Computed values

orthorhombic KNaCu₂S₂ (Imm2) / HSE06 hybrid DFT / energy of mixing ΔE_mix (reference states: KCuS and NaCuS, both in space group P63/mmc): 21.78 meV/atom